Computed values

Er2O2(SO4) (C2/c) by hybrid DFT (HSE06) (remark: 4f levels left out) -> calculated E_g^dir 7.26 eV
Fd-3m La2Zr2O7(110) on I-42d ZnSnSb2(110) by r²SCAN+rVV10 -> work of separation 0.54 J m⁻², minimum distance across the interface d_min 2.01 Å, potential step due to the interface dipole -1.53 eV
Y4Ga2Ge5 (P2/m) by DFT (r2SCAN) -> g(E_F) 0.25 per eV per atom
C15H9F5N2O3 (P-1) by r²SCAN+rVV10 shifted to the HSE06 gap -> E_onset (direct absorption, α = 1/μm) 3.54 eV, calculated absorption onset relative to the band gap 0.03 eV, E_onset (direct absorption, α = 10/μm) 3.75 eV, α_direct at λ = 589 nm 0.00 per μm, ideal solar cell efficiency for a 0.5 μm thick absorber with direct absorption only 1.1 %
Sn(TeO3)2 (P21/c), gap: G0W0 by G0W0 from r²SCAN -> calculated G0W0 direct quasiparticle gap 5.75 eV
CaCuAl3 (Pnma) by DFT (r2SCAN) -> g(E_F) 0.27 per eV per atom
non-crystalline B0.663N0.337:H (11 at.% H, density 1.821 g/cm³) by r²SCAN+rVV10 (remark: a learned potential made the glass) -> vibrational specific heat (harmonic, T = 500 K) 1.54 J/g·K, vibrational specific heat (harmonic, T = 600 K) 1.70 J/g·K
Fe8NiPt7 (P4/mmm) by DFT (r2SCAN) -> self-consistent r2SCAN anisotropy field 14.6 T, magnetic hardness parameter κ (self-consistent r2SCAN) 2.18, upper bound on (BH)_max from self-consistent r2SCAN 466 kJ/m³, magnetization μ_0M (r2SCAN) 1.53 T
NaAl(CO3)(OH)2 (Imma), T = 300 K by DFT (r2SCAN) -> lattice contribution to the thermal conductivity parallel to a 6.6 W m-1 K-1, b-axis lattice thermal conductivity 2.4 W m-1 K-1, lattice thermal conductivity along the c axis 1.9 W m-1 K-1
C9H13ClCuN2O3 (P2_1) by r²SCAN+rVV10 -> electron effective mass 8.50 m₀
CB4Cl6O (R3m) by HSE06+D3 -> calculated smallest direct gap 5.484 eV
CrTiTaO6 (P4_2nm), gap: HSE06, wavelength: 193, thickness: 500 by r²SCAN with independent particles and HSE06's gap, where absorption reaches 1 per μm (remark: by direct transitions alone, 0.23 eV above the indirect gap) -> threshold energy hν for an absorption coefficient of 1 per micron 3.78 eV
TiPdIn (P63/mmc), on the lattice of TiPdAl by LAK -> density of states within about 0.2 eV of the Fermi energy 0.629 states/eV per atom
2H β-CuCNS, tantalum at the copper position (Ta_Cu), substituted fraction x = 1/8 by HLE17 (remark: doubtful: differences from other cells or methods may come from unequal k-meshes, smearings or other settings) -> largest local spin magnetic moment μ_spin 1.120 μB
In2CrBr8 (C2/m) by r²SCAN+U+rVV10 shifted to the HSE06 gap -> calculated absorption onset relative to the band gap 0.00 eV, E_onset (direct absorption, α = 10/μm) 4.71 eV, α_direct at λ = 589 nm 0.00 per μm, ideal solar cell efficiency for a 0.5 μm thick absorber with direct absorption only 6.8 %
TlThF5 (P2_1/c) by G0W0 from r²SCAN -> calculated E_g,dir − E_g (G0W0, no excitonic effects) 0.02 eV